Task: estimate the r2SCAN+rVV10 result for orthorhombic Na7O2I3 [#65].
Answer: unit-cell volume 558.0 Å³, number of formula units Z 2 and volume per atom 23.25 Å³

Q: What does TPSS give for hexagonal PbSb [#187]?
A: The unit cell volume (2 atoms) is 58.02 Å³.

Q: What does DFT (r2SCAN) give for trigonal AlIn5N6 [#157]?
A: The unit cell volume (Z = 1) is 175.0 Å³.

Task: estimate the DFT-PBEsol result for rhombohedral AuCs5As2 [#166].
Answer: cell volume (hexagonal axes, 24 atoms) 916.8 Å³ and volume per atom 38.20 Å³

Q: What does SG4 give for tetragonal ZnCu2AsS4 [#121]?
A: The volume of the conventional unit cell (16 atoms) is 301.4 Å³ and the volume per atom is 18.83 Å³.

Q: What does DFT (r2SCAN) give for tetragonal Sn2CuCoHf2 [#112]?
A: The volume of the conventional unit cell (Z = 4) is 454.6 Å³ and the volume per atom is 18.94 Å³.

Task: estimate the DFT-PBEsol result for half-Heusler SnNiTi [#216].
Answer: unit cell volume 202.3 Å³, number of atoms in the cell 12 and volume per atom 16.86 Å³

Q: What does DFT-PBEsol give for Cs2Pb2I3Cl2Br [Amm2]?
A: The unit cell volume is 819.7 Å³ and the number of atoms in the cell is 20.